formula	symmetry	system	experiment	theory	remark	result
Ga$_{2}$In$_{2}$Te$_{5}$Se	Cm	-	-	HSE06+D3(BJ)	-	lowest optical phonon at the zone centre (negative if imaginary) 28.52 cm⁻¹
Zr$_{6}$AgIn	Pm$\bar{3}$	-	-	PET-MAD-S 1.6 (machine-learned potential)	-	lowest optical phonon at the zone centre (negative if imaginary) 91.12 cm⁻¹
Ta$_{4}$Ru$_{2}$NiAl$_{9}$	P4mm	-	-	DFT (PBEsol)	-	lowest optical phonon at the zone centre (negative if imaginary) 59.79 cm⁻¹
MgMn$_{2}$NAs	Cmcm	-	-	DFT (r2SCAN)	doubtful: a missing or small moment may come from starting with too little spin, or none	lowest optical phonon at the zone centre (negative if imaginary) 137.8 cm⁻¹
NaNCO	R3m	-	refractive index 1.389 (F5_1 type, at 589 nm, in the basal plane)	DFT (PBEsol)	-	lowest optical phonon at the zone centre (negative if imaginary) 115.9 cm⁻¹; mean electronic relative permittivity 2.202; long-wavelength refractive index (mean over directions) 1.484; birefringence (extraordinary less ordinary index) 0.263
Hf$_{2}$GaN	R3m	-	-	DFT (PBEsol)	-	lowest optical phonon at the zone centre (negative if imaginary) 105.3 cm⁻¹; resistivity from phonons at 300 K (in the basal plane) 18.35 μΩ cm; resistivity from phonons at 300 K (along c) 35.21 μΩ cm; electron-phonon coupling constant λ 0.343; electrons' mean free path at 300 K 7.670 nm
WO$_{2}$Cl$_{2}$	Pmc2$_{1}$	-3% biaxial strain in the (100) plane, other dimensions held	-	r²SCAN+rVV10	-	lowest optical phonon at the zone centre (negative if imaginary) 38.50 cm⁻¹
LaIrZn	P$\bar{6}$m2	-	-	optB88-vdW	-	lowest optical phonon at the zone centre (negative if imaginary) 71.86 cm⁻¹
ordered Mg$_{0.6}$Zn$_{0.4}$Te	I$\bar{4}$m2	on the lattice of Cd3Zn2Te5	-	PET-MAD-S 1.6 (machine-learned potential)	-	lowest optical phonon at the zone centre (negative if imaginary) 35.32 cm⁻¹
HfS2	P63mc	-	-	DFT-LDA	-	lowest optical phonon at the zone centre (negative if imaginary) 18.01 cm⁻¹
α-As2Te3	C2/m	+1% biaxial strain in the (001) plane	-	PET-MAD-S 1.6+D3(BJ) (machine-learned potential)	-	lowest optical phonon at the zone centre (negative if imaginary) 36.24 cm⁻¹
ordered PbSe$_{0.5}$Te$_{0.5}$	Pmm2	+2.4% uniaxial strain along [010], other dimensions held	-	DFT (r2SCAN)	-	lowest optical phonon at the zone centre (negative if imaginary) -59.72 cm⁻¹
Ti$_{2}$Mn$_{2}$Pd$_{2}$AlGe	P$\bar{4}$m2	-	-	PET-OMat-S (machine-learned potential)	-	lowest optical phonon at the zone centre (negative if imaginary) 106.6 cm⁻¹
CaMg$_{5}$As$_{4}$	P$\bar{3}$m1	-1.5% biaxial strain in the (10-10) plane	-	hybrid DFT (HSE06)	-	lowest optical phonon at the zone centre (negative if imaginary) 64.92 cm⁻¹
MoNiGa	Imma	-	-	DFT (PBEsol)	-	lowest optical phonon at the zone centre (negative if imaginary) 88.42 cm⁻¹; electron-phonon coupling constant λ 0.342; electrons' mean free path at 300 K 5.106 nm
CuIn$_{4}$AlSe$_{8}$	P$\bar{4}$2m	-	-	DFT (PBEsol)	-	lowest optical phonon at the zone centre (negative if imaginary) 39.94 cm⁻¹; mean lattice thermal conductivity at 300 K 2.749 W/(m K); lattice thermal conductivity across the c axis at 300 K 2.842 W/(m K); lattice thermal conductivity along the c axis at 300 K 2.562 W/(m K); mean lattice thermal conductivity at 300 K with a single isotope of each element 2.771 W/(m K)
Ca$_{2}$TiPbO$_{6}$	Fm$\bar{3}$m	-	-	MACE-MPA-0 (machine-learned potential)	-	lowest optical phonon at the zone centre (negative if imaginary) -235.7 cm⁻¹
Sr2MnSnO6	I4/m	-	-	hybrid DFT (HSE06)	-	lowest optical phonon at the zone centre (negative if imaginary) 16.16 cm⁻¹
HfNi$_{3}$	Pm$\bar{3}$m	on the lattice of HfIr3	-	DFT (PBEsol)	-	lowest optical phonon at the zone centre (negative if imaginary) 100.3 cm⁻¹
Rb$_{4}$CdP$_{2}$	R$\bar{3}$m	-	-	SevenNet-0 (machine-learned potential)	-	lowest optical phonon at the zone centre (negative if imaginary) 42.02 cm⁻¹
InGaTe3	Cmc21	+1.5% uniaxial strain along [100]	-	HSE06+D3(BJ)	-	lowest optical phonon at the zone centre (negative if imaginary) 28.67 cm⁻¹
Ge2S2SeTe	P3m1	-	-	rVV10	-	lowest optical phonon at the zone centre (negative if imaginary) 18.71 cm⁻¹
Cd$_{3}$ZnS$_{3}$Te	P3m1	-	-	BEEF-vdW	-	lowest optical phonon at the zone centre (negative if imaginary) 23.18 cm⁻¹
InGa2AlN2P2	Pm	-	-	DFT (PBEsol)	-	lowest optical phonon at the zone centre (negative if imaginary) 67.78 cm⁻¹
CrRh$_{2}$	Immm	-	-	hybrid DFT (HSE06)	not the ground state; doubtful	lowest optical phonon at the zone centre (negative if imaginary) 136.0 cm⁻¹
LuPd5Al4	P4/mmm	-	-	PET-OMat-S (machine-learned potential)	-	lowest optical phonon at the zone centre (negative if imaginary) 50.03 cm⁻¹
Mg$_{2}$Pd$_{2}$Sn	Immm	on the lattice of Mg2Pd2Ga	-	PET-OMat-S (machine-learned potential)	-	lowest optical phonon at the zone centre (negative if imaginary) -50.06 cm⁻¹
KBrF$_{2}$	P6$_{3}$/mmc	-	-	PET-MAD-S 1.6 (machine-learned potential)	-	lowest optical phonon at the zone centre (negative if imaginary) -27.89 cm⁻¹
Ti$_{2}$AgAl$_{3}$	Cmmm	+1.5% biaxial strain in the (010) plane	-	HSE12	-	lowest optical phonon at the zone centre (negative if imaginary) 112.0 cm⁻¹
CaAg5	P6/mmm	-	-	DFT (PBEsol)	-	lowest optical phonon at the zone centre (negative if imaginary) 36.52 cm⁻¹; resistivity from phonons at 300 K (in the basal plane) 7.761 μΩ cm; resistivity from phonons at 300 K (along c) 4.091 μΩ cm; electron-phonon coupling constant λ 0.257; electrons' mean free path at 300 K 18.53 nm
Al5AsSb4	Imm2	-	-	DFT (PBEsol)	-	lowest optical phonon at the zone centre (negative if imaginary) 53.75 cm⁻¹
Mg$_{2}$Zn$_{3}$Al	R$\bar{3}$m	+0.8% biaxial strain in the (0001) plane	-	DFT (PBEsol)	-	lowest optical phonon at the zone centre (negative if imaginary) 68.42 cm⁻¹